Calculated properties

Calculations on Hf2UO6 [C2/m] with DFT (PBEsol) yield a mean distance from the Hf site to its 6 nearest neighbours of 2.070 Å.